| compound | symmetry | case | theory | result | experiment |
|---|---|---|---|---|---|
| C4HfZr5 | C2/m | - | r2SCAN | calculated band gap including spin-orbit coupling 0.00 eV | - |
| FeRhTaZn | F-43m | - | r2SCAN | calculated band gap including spin-orbit coupling 0.00 eV | - |
| β-PbO2 | P42/mnm | - | HSE06 | calculated band gap including spin-orbit coupling 0.05 eV | optical gap 1.7 eV (β) |
| CGe2PuTc2 | P4/mmm | - | r2SCAN | calculated band gap including spin-orbit coupling 0.00 eV | - |
| AuFe4Nb | F-43m | - | r2SCAN | calculated band gap including spin-orbit coupling 0.00 eV | - |
| Sc1.8Lu0.2Si2O7 | C2/m | statistically disordered mixed crystal | HSE06 | calculated band gap including spin-orbit coupling 6.38 eV; calculated direct band gap 6.61 eV; calculated Eg bowing factor 1.02 eV; SOC-corrected bandgap bowing parameter 1.23 eV | - |
| RhW2 | I4/mmm | - | r2SCAN | calculated band gap including spin-orbit coupling 0.00 eV | - |
| Bi2SnTe | P4/nmm | - | HSE06 | calculated band gap including spin-orbit coupling 0.00 eV | - |